Calculated properties

crystal	symmetry	functional	result
Sc3Co6ZnIn2	C2/m, No. 12	r²SCAN+rVV10	unit cell volume (Z = 2) 333.6 Å³
ordered Sn0.125Ge0.875	Cm, No. 8	GFN1-xTB (tight binding)	unit cell volume 402.8 Å³; number of atoms in the cell 16
MnNi6Ga	P4/mmm, No. 123	SevenNet-0 (machine-learned potential)	unit cell volume 90.10 Å³; number of atoms in the cell 8
BaSrHf2O6	Pmm2	PBE	unit cell volume (10 atoms) 145.9 Å³
AlB5N4P2	P3m1, No. 156	LDA	unit cell volume 124.8 Å³; number of atoms in the cell 12
rutile hafnium oxide	P42/mnm, No. 136	r2SCAN	unit cell volume 74.38 Å³; number of formula units Z 2
Li2AgBiBr6	R3, No. 146	PBEsol	unit cell volume (hexagonal axes, 30 atoms) 793.6 Å³
Li3SbSe3	R-3, No. 148	PBEsol	unit cell volume (hexagonal axes, Z = 6) 932.7 Å³